Calculated properties

When HfWVC<sub>2</sub> [R3m] is calculated with PET-OMat-S (machine-learned potential), the unit cell volume (hexagonal axes, Z = 3) is 181.7 Å³.
When HfZr<sub>2</sub>MoN<sub>4</sub> [Pmmm] is calculated with r²SCAN, the volume of the unit cell (8 atoms) is 91.95 Å³.
We ran LDA on Cr<sub>6</sub>ZnSi [P4/mmm] (remark: doubtful) and found that its unit cell volume is 89.13 Å³ and its number of atoms in the cell is 8.
When CdB2O3F2 [P31m] is calculated with rev-vdW-DF2, the unit cell volume (8 atoms) is 75.23 Å³ and the volume per atom is 9.403 Å³.
We ran PET-OMat-S (machine-learned potential) on InAl2As2P [P3m1] and found that its cell volume is 293.4 Å³ and its number of formula units Z is 2.
When PdAuSn8 [C222] is calculated with GGA-PBEsol, the cell volume is 483.1 Å³ and the number of formula units Z is 2.
We ran GGA-PBE on CsCl-type PdIn and found that its unit cell volume (2 atoms) is 36.15 Å³.
When ZnO [R3m] is calculated with r²SCAN, the volume of the conventional unit cell (hexagonal axes) is 354.2 Å³ and the number of atoms in the cell is 30.
We ran r²SCAN on NaCeSe<sub>2</sub> [R-3m] and found that its volume of the unit cell (hexagonal axes, 12 atoms) is 335.5 Å³.
We ran HSE on beta-lead(IV) oxide [P4<sub>2</sub>/mnm] and found that its unit cell volume (Z = 2) is 82.68 Å³.
We ran PET-MAD-S 1.6+D3(BJ) (machine-learned potential) on C<sub>9</sub>H<sub>6</sub>FeO<sub>8</sub> [P-1] and found that its unit-cell volume (Z = 2) is 550.2 Å³ and its volume per atom is 11.46 Å³.
When BaCaCdAs<sub>2</sub> [Cmc2<sub>1</sub>] is calculated with GGA-PBEsol, the unit cell volume is 547.8 Å³ and the number of formula units Z is 4.